Simulation summary

crystal  symmetry  method  result
CsCl-type ScCu  -  PBEsol  isobaric heat capacity at room temperature 49.58 J/(mol K); S(298.15 K) 74.04 J/(mol K)
Sr2RhPd4Sn3  P-4m2, no. 115  r2SCAN  energy above hull (E_hull) 108 meV/atom; E_coh 4.12 eV per atom; N(EF) 0.74 per eV per atom; γ_band 17.5 mJ/(mol K²); D_calc 8.01 g/cm^3; ΔHf (incl. SOC) -0.594 eV per atom